First-principles data

[r2SCAN] Mg5CuAu6 in Immm: E_above_hull = 12 meV/atom, crystal binding energy relative to isolated atoms = 3.26 eV per atom, DOS(EF) = 0.27 per eV per atom, bare Sommerfeld coefficient = 7.4 mJ/(mol K²), calculated density = 11.18 g/cc, ΔHf (incl. SOC) = -0.522 eV per atom
[r²SCAN+rVV10] Y4SiTe2S in P2/m: E_above_hull = 13 meV/atom, crystal binding energy relative to isolated atoms = 5.45 eV per atom, DOS(EF) = 0.36 per eV per atom, bare Sommerfeld coefficient = 6.88 mJ/(mol K²), calculated density = 5.36 g/cc, ΔHf (incl. SOC) = -1.661 eV per atom
[r²SCAN+rVV10] SrInBi in Pnma: E_above_hull = 15 meV/atom, crystal binding energy relative to isolated atoms = 3.10 eV per atom, DOS(EF) = 0.16 per eV per atom, bare Sommerfeld coefficient = 1.11 mJ/(mol K²), calculated density = 6.57 g/cc, ΔHf (incl. SOC) = -0.713 eV per atom
[r2SCAN] Ca2InSn in P4/mmm: E_above_hull = 60 meV/atom, crystal binding energy relative to isolated atoms = 3.09 eV per atom, DOS(EF) = 0.31 per eV per atom, bare Sommerfeld coefficient = 2.96 mJ/(mol K²), calculated density = 4.70 g/cc, ΔHf (incl. SOC) = -0.640 eV per atom
[r2SCAN] FeIr3Al2 in P4/mmm: E_above_hull = 15 meV/atom, crystal binding energy relative to isolated atoms = 6.29 eV per atom, DOS(EF) = 0.22 per eV per atom, bare Sommerfeld coefficient = 3.18 mJ/(mol K²), calculated density = 14.11 g/cc, ΔHf (incl. SOC) = -0.729 eV per atom
[r2SCAN] YMg14Ga in Amm2: E_above_hull = 70 meV/atom, crystal binding energy relative to isolated atoms = 1.97 eV per atom, DOS(EF) = 0.40 per eV per atom, bare Sommerfeld coefficient = 14.9 mJ/(mol K²), calculated density = 2.28 g/cc
[r2SCAN] MgPt2Ag in I4/mmm: E_above_hull = 74 meV/atom, crystal binding energy relative to isolated atoms = 4.45 eV per atom, DOS(EF) = 0.34 per eV per atom, bare Sommerfeld coefficient = 3.16 mJ/(mol K²), calculated density = 13.67 g/cc, ΔHf (incl. SOC) = -0.436 eV per atom
[r2SCAN] Pd7InSi2 in I4/mmm: E_above_hull = 1 meV/atom, crystal binding energy relative to isolated atoms = 4.68 eV per atom, DOS(EF) = 0.29 per eV per atom, bare Sommerfeld coefficient = 6.8 mJ/(mol K²), calculated density = 9.79 g/cc
[r2SCAN] ScHfPt4Ge2 in Amm2: E_above_hull = 49 meV/atom, crystal binding energy relative to isolated atoms = 6.09 eV per atom, DOS(EF) = 0.28 per eV per atom, bare Sommerfeld coefficient = 5.20 mJ/(mol K²), calculated density = 14.32 g/cc, ΔHf (incl. SOC) = -0.953 eV per atom
[r2SCAN] Zr4BiSbP2 in P-6m2: E_above_hull = 0.0 meV/atom, crystal binding energy relative to isolated atoms = 5.50 eV per atom, DOS(EF) = 0.25 per eV per atom, bare Sommerfeld coefficient = 4.72 mJ/(mol K²), calculated density = 7.26 g/cc, ΔHf (incl. SOC) = -1.200 eV per atom
[r2SCAN] Hf4Ni3Pd in Pmm2: E_above_hull = 24 meV/atom, crystal binding energy relative to isolated atoms = 5.97 eV per atom, DOS(EF) = 0.59 per eV per atom, bare Sommerfeld coefficient = 11.12 mJ/(mol K²), calculated density = 12.42 g/cc, ΔHf (incl. SOC) = -0.534 eV per atom
[r2SCAN] La2TcPt3Si4 in P-4m2: E_above_hull = 0.0 meV/atom, crystal binding energy relative to isolated atoms = 6.10 eV per atom, DOS(EF) = 0.33 per eV per atom, bare Sommerfeld coefficient = 7.8 mJ/(mol K²), calculated density = 9.82 g/cc, ΔHf (incl. SOC) = -1.109 eV per atom
[r2SCAN] Y3Mg3PtCuZn in P-6: E_above_hull = 0.0 meV/atom, crystal binding energy relative to isolated atoms = 3.69 eV per atom, DOS(EF) = 0.78 per eV per atom, bare Sommerfeld coefficient = 16.47 mJ/(mol K²), calculated density = 5.62 g/cc, ΔHf (incl. SOC) = -0.519 eV per atom
[r2SCAN] PdCu5Zn2 in Pbam: E_above_hull = 26 meV/atom, crystal binding energy relative to isolated atoms = 3.48 eV per atom, DOS(EF) = 0.31 per eV per atom, bare Sommerfeld coefficient = 5.76 mJ/(mol K²), calculated density = 9.32 g/cc
[r2SCAN] Ba4Sr2Ca3 in C2/m: E_above_hull = 13 meV/atom, crystal binding energy relative to isolated atoms = 2.00 eV per atom, DOS(EF) = 0.62 per eV per atom, bare Sommerfeld coefficient = 13.14 mJ/(mol K²), calculated density = 2.78 g/cc
[r2SCAN] Sr2Rh2Ga in Immm: E_above_hull = 8 meV/atom, crystal binding energy relative to isolated atoms = 3.98 eV per atom, DOS(EF) = 0.48 per eV per atom, bare Sommerfeld coefficient = 5.70 mJ/(mol K²), calculated density = 6.54 g/cc